DFT (r2SCAN) predicts that strontium zinc oxide (SrZnO₂) in Pnma, no. 62 has a Fröhlich effective mass for holes of 4.1 m0 and an electron effective mass in the Fröhlich model of 0.34 m0. r²SCAN+U predicts that CaMo2O4 in Pmmn (at 300 K) has a lattice thermal conductivity along the a axis of 10 W/(m·K), a b-direction phonon thermal conductivity k_ph of 6.3 W/(m·K) and a κ_L along c of 15 W/(m·K). hybrid DFT (HSE06) predicts that Cu₂Mg₂Ba₃As₄ in P-3m1, no. 164 (on the lattice of Ba3Mg2Cu2Sb4) has a calculated E_g (direct) of 0.622 eV. r²SCAN+rVV10 predicts that a film of MgF₂(100) on PbTi₃O₇(100) has a work of separation of 0.364 J m⁻², a minimum interfacial distance of 1.93 Å and an interfacial dipole energy of 0.838 eV. DFT (r2SCAN) gives PdBa₆As in P-31c, no. 163 a K of 13.6 GPa. DFT (r2SCAN) predicts that ZnBa₂Ge in P2₁/m, no. 11 has a d_NN(Zn–Ge) of 2.73 Å and a d_NN(Ba–Ge) of 3.42 Å. DFT (r2SCAN) predicts that SrPbCr2O8 in P-3m1 has a hull distance of 74 meV atom⁻¹, a cohesive energy of 4.94 eV/atom, a D_calc of 4.18 g cm⁻³ and a ΔH_f (incl. SOC) of -2.055 eV/atom. PET-OMat-S (machine-learned potential) predicts that Fe₉Ge in C2/m, no. 12 has a lowest zone-centre optic mode frequency (negative when imaginary) of 128.9 1/cm.